Computed values

Q: What does r2SCAN give for Cu1 La2 S5 Ti1 (#36) (absolute temperature 300 K)?
A: The median speed (heat carriers along the best direction) is 2.0 km/s and the median lifetime (heat carriers along the best direction) is 11 ps.